{"compound": "AlAs0.3125Sb0.6875/AlSb on AlAs0.3125Sb0.6875(001)", "method": "HSE06 + SOC", "electron barrier from the first layer into the second [eV]": 0.042, "hole barrier from the first layer into the second [eV]": -0.245, "computed first layer's gap [eV]": 1.495, "computed second layer's gap [eV]": 1.293}
{"compound": "In0.875Ga0.125P/InP on InP(001)", "method": "HSE06 + SOC", "electron barrier from the first layer into the second [eV]": -0.008, "hole barrier from the first layer into the second [eV]": 0.047, "computed first layer's gap [eV]": 1.345, "computed second layer's gap [eV]": 1.384}
{"compound": "KTaxSb1−xO3 (x = 0.5)/YxBi1−xScO3 (x = 0.5) heterojunction on a (001) NdScO3 substrate", "method": "a dielectric-dependent hybrid + SOC", "remark": "this method failed a lab check: barrier for electrons", "electron barrier from the first layer into the second [eV]": 0.561}
{"compound": "InP/In0.625Al0.375As on InP(110)", "method": "HSE06 + SOC", "electron barrier from the first layer into the second [eV]": 0.0748, "hole barrier from the first layer into the second [eV]": -0.297, "computed first layer's gap [eV]": 1.38, "computed second layer's gap [eV]": 1.16}
{"compound": "Hg0.4375Cd0.1875Mg0.375Te/Hg0.5Zn0.0625Cd0.4375Te heterojunction on a (110) CdTe substrate", "method": "HSE06 + SOC", "electron barrier from the first layer into the second [eV]": -0.373, "hole barrier from the first layer into the second [eV]": -0.243, "computed first layer's gap [eV]": 1.04, "computed second layer's gap [eV]": 0.425}
{"compound": "AlAs1−xSbx (x = 0.875)/In0.5625Ga0.4375As0.5Sb0.5 heterojunction on a (001) GaSb substrate", "method": "HSE06 + SOC", "electron barrier from the first layer into the second [eV]": -0.980, "hole barrier from the first layer into the second [eV]": -0.235, "computed first layer's gap [eV]": 1.508, "computed second layer's gap [eV]": 0.293}
{"compound": "InxGa1−xSb (x = 0.8125)/InAs1−xSbx (x = 0.75) heterojunction on a (001) InAs0.25Sb0.75 substrate", "method": "HSE06 + SOC", "remark": "a layer has next to no gap", "electron barrier from the first layer into the second [eV]": -0.265, "hole barrier from the first layer into the second [eV]": 0.115, "computed first layer's gap [eV]": 0.099, "computed second layer's gap [eV]": -0.051}
{"compound": "InxAl1−xP (x = 0.5625)/InxGa1−xAs (x = 0.375) heterojunction on a (001) GaP0.5Sb0.5 substrate", "method": "HSE06 + SOC", "electron barrier from the first layer into the second [eV]": -0.603, "hole barrier from the first layer into the second [eV]": -0.689, "computed first layer's gap [eV]": 2.056, "computed second layer's gap [eV]": 0.765}
{"compound": "Sr0.5Pb0.5Zr0.75Ti0.25O3/Ba0.5Pb0.5SnO3 on Sr0.5Pb0.5Zr0.75Ti0.25O3(001)", "method": "a dielectric-dependent hybrid + SOC", "remark": "this method failed a lab check: barrier for electrons", "electron barrier from the first layer into the second [eV]": -1.282}
{"compound": "ZnS1−xSex (x = 0.875)/ZnSe1−xTex (x = 0.125) heterojunction on a (001) ZnSe0.875Te0.125 substrate", "method": "HSE06 + SOC", "electron barrier from the first layer into the second [eV]": 0.008, "hole barrier from the first layer into the second [eV]": -0.235, "computed first layer's gap [eV]": 2.300, "computed second layer's gap [eV]": 2.073}
{"compound": "Cd0.6875Mg0.3125S0.625Te0.375/GaSb heterojunction on a (110) ZnTe substrate", "method": "HSE06 + SOC", "remark": "this method failed a lab check: barrier for electrons", "electron barrier from the first layer into the second [eV]": 0.373}
{"compound": "β-Al0.5In0.25Ga1.25O3/β-AlxIn1−xGaO3 (x = 0.75) heterojunction on a (−201) β-Ga2O3 substrate", "method": "a dielectric-dependent hybrid + SOC", "electron barrier from the first layer into the second [eV]": 0.241, "computed first layer's gap [eV]": 5.183, "computed second layer's gap [eV]": 5.527}
{"compound": "BaZr0.5Ti0.5O3/Ba0.5Ca0.5Hf0.5Ti0.5O3 on Ba0.5Ca0.5Hf0.5Ti0.5O3(001)", "method": "a dielectric-dependent hybrid + SOC", "remark": "this method failed a lab check: barrier for electrons", "electron barrier from the first layer into the second [eV]": 0.293}
{"compound": "AlAs/AlxGa1−xAs (x = 0.375) heterojunction on a (001) Al0.9375Ga0.0625As substrate", "method": "HSE06 + SOC", "electron barrier from the first layer into the second [eV]": 0.172, "hole barrier from the first layer into the second [eV]": -0.378, "computed first layer's gap [eV]": 1.992, "computed second layer's gap [eV]": 1.786}
{"compound": "InxGa1−xP (x = 0.4375)/Ge heterojunction on a (110) Ge substrate", "method": "HSE06 + SOC", "remark": "this method failed a lab check: barrier for electrons", "electron barrier from the first layer into the second [eV]": -0.223}
{"compound": "AlxGa1−xAs (x = 0.4375)/Si1−xGex (x = 0.90625) heterojunction on a (110) Ge substrate", "method": "HSE06 + SOC", "remark": "this method failed a lab check: barrier for electrons", "electron barrier from the first layer into the second [eV]": -0.348}
{"compound": "In0.75Al0.25As0.3125P0.125Sb0.5625/Hg0.3125Mg0.6875Se0.1875Te0.8125 on MgSe0.1875Te0.8125(110)", "method": "HSE06 + SOC", "remark": "this method failed a lab check: barrier for electrons", "electron barrier from the first layer into the second [eV]": 0.559}
{"compound": "Cd0.75Mg0.25Se/CdS0.3125Se0.6875 on ZnTe(001)", "method": "HSE06 + SOC", "electron barrier from the first layer into the second [eV]": -0.254, "hole barrier from the first layer into the second [eV]": -0.067, "computed first layer's gap [eV]": 1.843, "computed second layer's gap [eV]": 1.523}
{"compound": "Zn0.5625Cd0.4375Se/Zn0.0625Cd0.5625Mg0.375Se on Zn0.625Cd0.375Se(001)", "method": "HSE06 + SOC", "electron barrier from the first layer into the second [eV]": 0.0613, "hole barrier from the first layer into the second [eV]": 0.228, "computed first layer's gap [eV]": 1.80, "computed second layer's gap [eV]": 2.09}
{"compound": "InAs1−xPx (x = 0.4375)/InxAl1−xAs (x = 0.6875) heterojunction on a (001) InP substrate", "method": "HSE06 + SOC", "electron barrier from the first layer into the second [eV]": 0.227, "hole barrier from the first layer into the second [eV]": 0.00919, "computed first layer's gap [eV]": 0.767, "computed second layer's gap [eV]": 1.00}
{"compound": "Y0.5Bi0.5Al0.5In0.5O3/CaSnO3 heterojunction on a (001) SrTiO3 substrate", "method": "a dielectric-dependent hybrid + SOC", "remark": "this method failed a lab check: barrier for electrons", "electron barrier from the first layer into the second [eV]": -0.719}
{"compound": "GaSb/InAs1−xSbx (x = 0.375) heterojunction on a (001) InAs substrate", "method": "HSE06 + SOC", "remark": "a layer has next to no gap", "electron barrier from the first layer into the second [eV]": -0.759, "hole barrier from the first layer into the second [eV]": 0.171, "computed first layer's gap [eV]": 0.610, "computed second layer's gap [eV]": 0.022}
{"compound": "β-(InxGa1−x)2O3 (x = 0.125)/β-AlxIn1−xGaO3 (x = 0.5) heterojunction on a (010) β-Ga2O3 substrate", "method": "a dielectric-dependent hybrid + SOC", "electron barrier from the first layer into the second [eV]": 0.102, "computed first layer's gap [eV]": 4.846, "computed second layer's gap [eV]": 4.691}
{"compound": "β-Al0.25Ga1.75O3/β-AlIn0.25Ga0.75O3 on β-Al0.25Ga1.75O3(010)", "method": "a dielectric-dependent hybrid + SOC", "electron barrier from the first layer into the second [eV]": 0.357, "computed first layer's gap [eV]": 5.31, "computed second layer's gap [eV]": 5.80}